Computed values

1. Mg2Ag (001) surface in I4/mmm: DFT-r2SCAN WF 3.30 eV